Computed values

r2SCAN+rVV10 gives Ba$_{4}$P$_{2}$Se [I4$_{1}$/amd] a principal EFG component V$_{zz}$ at the Se site of 4.62 ×10²¹ V/m² and a (V$_{xx}$ − V$_{yy}$)/V$_{zz}$ at the Se site of 0.00.